First-principles data

Crystal, Symmetry, Case, Method, Remark, Result
a-Si0.79Al0.11Zn0.1O1.84, -, -, r2SCAN+rVV10, a learned potential made the glass; the cells have voids; this method failed its lab check; its conductivities tend to be low, AF thermal conductivity at 300 K 0.858 W m-1 K-1; thermal diffusivity a (T = 300 K) 0.489 mm²/s
orthorhombic Hf-Co-Ni-Pt compound HfCoNiPt, "Pmmm, no. 47", -, r2SCAN, -, shear modulus G 114 GPa; modulus of elasticity in tension 290 GPa; Poisson's ratio 0.27; D_calc 14.7 g/cm^3; incompressibility K 210 GPa; universal anisotropy index A^U 0.35
hexagonal Gd-Rh compound GdRh3, "P6_3/mmc, no. 194", -, r2SCAN, -, formation enthalpy -0.56 eV per atom
tetragonal Y-Co-Pt-Ga compound Y2CoPt4Ga3, "P-4m2, no. 115", -, r2SCAN, -, electric field gradient (EFG) V_zz at yttrium nuclei 3.52 ×10²¹ V/m²; yttrium electric field gradient (EFG) asymmetry parameter 0.10; cobalt electric field gradient (EFG) asymmetry parameter 0.00
rhombohedral scandium gallium oxide (ScGaO3), "R-3, no. 148", -, HSE06, -, "300 K lattice thermal conductivity (LTC) along a from the Peierls–Boltzmann equation using HSE06 10.84 W m-1 K-1; phononic thermal conductivity κ_ph parallel to the crystallographic b axis at 300 K from the BTE at the HSE06 level 10.84 W m-1 K-1; BTE-predicted c-direction phonon thermal conductivity κ_ph at 300 K in HSE06 10.49 W m-1 K-1; thermal-conductivity-weighted median phonon mean free path at 300 K from HSE06 BTE calculations 52.6 nm; HSE06-BTE average κ_lat at 300 K with no isotope scattering 10.76 W m-1 K-1; Γ_4ph/Γ_total of heat-carrying modes (300 K, BTE, HSE06) 4.4 %"
orthorhombic GaAlB2N4, "Amm2, no. 38", "biaxial ε_∥ = -1.6%, (001) plane", PET-OMAD-S (machine-learned potential), -, "E_strained − E_unstrained 6.352 meV/atom; average in-plane normal stress (+ tensile, − compressive) -7.995 GPa"
monoclinic calcium niobium vanadium oxide (CaNbVO6), "Cm, no. 8", "[010], [100] shear strain component = +4.5%", HSE06, -, "calculated direct gap E_g,dir 4.057 eV; median energy of optical excitations 8.124 eV"
PdPt8Al2, C2/m, -, r2SCAN, -, absorptive part of the interband relative permittivity at 3 eV 12; absorptive part of the interband relative permittivity at 5 eV 5.4
tetragonal Ta-Rh-Cu compound TaRhCu2, "I-4m2, no. 119", -, r2SCAN, -, "ω_p 2.55 eV; root-mean-square Fermi velocity 2.44 ×10⁵ m/s; product of resistivity and mean free path 25.6 ×10⁻¹⁶ Ω m²; ω_p,min 1.53 eV; ω_p,max 2.93 eV; resistivity–mean free path product along the best axis 21.8 ×10⁻¹⁶ Ω m²"
monoclinic La-Rh-Sn compound La3Rh2Sn4, "C2/m, no. 12", -, r2SCAN, -, electric field gradient (EFG) V_zz at rhodium nuclei 4.77 ×10²¹ V/m²; rhodium electric field gradient (EFG) asymmetry parameter 0.76
tetragonal Pd-Au-In compound Pd4AuIn3, "P4/mmm, no. 123", "Au_In[0] defect (site 2 of 3), pure-element reservoirs, 32-atom supercell", r2SCAN+SOC, doubtful: it includes the strain energy of another functional's geometry, defect formation energy 0.73 eV
SrV7O12, C2/m, -, r2SCAN+U, -, magnetic moment per atom 0.65 μ_B/atom